Computed values

At the DFT-r2SCAN level, K2NiF4-type K2MgF4 (temperature: 300 K) shows a lattice thermal conductivity (a) of 4.8 W/(m K), a lattice thermal conductivity (b) of 4.8 W/(m K) and a lattice thermal conductivity (c) of 2.4 W/(m K).